Calculated properties

## Si(CN2)2 in Pn-3m, N vacancy
HSE06 results
remark: The perfect crystal gains by a distortion that a defect or a carrier set off in another calculation, so it is probably unstable at 0 K, and these numbers are for the undistorted form; From another starting structure this defect rearranged the whole cell, so a lower form exists, its energies are upper limits, and its levels may be wrong
charge-state transition level (0/+) referenced to the VBM: 3.01 eV
charge-state transition level (0/+) under the CBM: 2.57 eV
charge-state transition level (−/0) referenced to the VBM: 4.00 eV
charge-state transition level (−/0) under the CBM: 1.58 eV

## CsTlWS$_{4}$ in #11
r2SCAN+rVV10 results
electric field gradient V$_{zz}$ at Cs: 2.01 ×10²¹ V/m²
EFG asymmetry parameter η at the Cs site: 0.19
absolute value of the nuclear quadrupole coupling constant of cesium: 0.167 MHz
highest NQR transition frequency for Cs: 0.036 MHz
electric field gradient V$_{zz}$ at Tl: 12.5 ×10²¹ V/m²
EFG asymmetry parameter η at the Tl site: 0.45

## ZnGa$_{2}$SiAs$_{4}$ in #121
r2SCAN results
high-frequency dielectric constant ε$_{∞}$ (r2SCAN): 11.27

## BaSr(O$_{2}$)$_{2}$ in #12
r2SCAN results
C11: 146 GPa
C12: 41.1 GPa
C13: 54.9 GPa
C22: 155 GPa
C23: 46.4 GPa
C33: 48.9 GPa

## Nb$_{3}$VS$_{8}$ in #166
r2SCAN+rVV10 results
resistivity–mean free path product along the worst axis: 286 ×10⁻¹⁶ Ω m²

## CaSi in #63
r2SCAN results
electric field gradient V$_{zz}$ at Si: 2.87 ×10²¹ V/m²
EFG asymmetry parameter η at the Si site: 0.76

## Ca4PdO6 in R-3c
r2SCAN results
G: 61 GPa
Young's modulus: 156 GPa

## VNi$_{15}$Sb$_{4}$ in #123
r2SCAN results
d$_{NN}$(Ni–Ni): 2.46 Å
d$_{NN}$(V–Ni): 2.46 Å
d$_{NN}$(Ni–Sb): 2.59 Å